GeRuS in Pmn21 | DFT-r2SCAN | vibrational entropy S_vib at T = 50 K: 3.3 J/(mol K) | vibrational entropy S_vib at T = 100 K: 17.1 J/(mol K) | vibrational entropy S_vib at T = 200 K: 48.6 J/(mol K) | vibrational entropy S_vib at T = 298 K: 73.2 J/(mol K) | vibrational entropy S_vib at T = 600 K: 122.1 J/(mol K) | vibrational entropy S_vib at T = 1000 K: 159.6 J/(mol K)
trigonal calcium nickel carbide Ca2NiC2(010) surface in P-3m1, 4.4 Å thin film | PBEsol+DMFT | Sommerfeld coefficient γ: 8.220 mJ/(mol K²)